Calculated properties

## FeOI (P2/c)
HSE06 results
net magnetic moment: 0.00 μB/formula unit

## orthorhombic VAlTlF₆ (Imma)
r2SCAN+U results
net magnetic moment: 0.00 μB/formula unit